According to r2SCAN, NiCo (C2/m) has a magnitude of the Ni quadrupole coupling constant of 2.43 MHz and a max. NQR freq. (Ni) of 1.35 MHz. At the r2SCAN+rVV10 level, CuRuSb6 (C2/m) shows a magnitude of the Cu quadrupole coupling constant of 4.08 MHz and a max. NQR freq. (Cu) of 2.33 MHz. At the r2SCAN+rVV10 level, TcRb2CsBr8 (P2/m) shows a magnitude of the Rb quadrupole coupling constant of 8.44 MHz, a max. NQR freq. (Rb) of 4.25 MHz, a main component Vzz of the EFG tensor at Tc of -0.72 ×10²¹ V/m², a η of the EFG at Tc of 0.92, a magnitude of the Tc quadrupole coupling constant of 2.25 MHz and a max. NQR freq. (Tc) of 0.348 MHz. According to r2SCAN, AlNi2Mg2 (Immm) has a magnitude of the Ni quadrupole coupling constant of 13.9 MHz, a max. NQR freq. (Ni) of 7.38 MHz, a main component Vzz of the EFG tensor at Al of 4.63 ×10²¹ V/m², a η of the EFG at Al of 0.61, a magnitude of the Al quadrupole coupling constant of 16.4 MHz and a max. NQR freq. (Al) of 4.63 MHz.